{"compound": "beta-gallium sesquioxide", "system": "Li_i–Fe_Ga center", "method": "HSE06", "(2+/+) level relative to the valence band maximum [eV]": 0.32, "(2+/+) level's depth below the conduction band minimum [eV]": 3.86, "(+/0) level relative to the valence band maximum [eV]": 3.11, "(+/0) level's depth below the conduction band minimum [eV]": 1.08}
{"compound": "Ba2CaC6O6N6", "space_group": "R-3", "system": "Si_N", "method": "r²SCAN with HSE06 band edges", "(3+/2+) level relative to the valence band maximum [eV]": 0.85, "(3+/2+) level's depth below the conduction band minimum [eV]": 5.18, "(2+/+) level relative to the valence band maximum [eV]": 2.11, "(2+/+) level's depth below the conduction band minimum [eV]": 3.92, "(+/0) level relative to the valence band maximum [eV]": 3.19, "(+/0) level's depth below the conduction band minimum [eV]": 2.83}
{"compound": "zinc-blende GaP", "space_group": "F-43m", "system": "N on P's site next to S on P's site", "method": "r²SCAN", "remark": "the host may rearrange around N_P–S_P(-1)", "(+/-) level relative to the valence band maximum [eV]": 1.57}
{"compound": "rock-salt magnesium monoxide", "system": "Ti_Mg–Ga_Mg center", "method": "HSE06", "(3+/2+) level relative to the valence band maximum [eV]": 2.62, "(3+/2+) level's depth below the conduction band minimum [eV]": 3.92, "(2+/+) level relative to the valence band maximum [eV]": 4.55, "(2+/+) level's depth below the conduction band minimum [eV]": 2.00, "(+/-) level relative to the valence band maximum [eV]": 5.56, "(+/-) level's depth below the conduction band minimum [eV]": 0.98}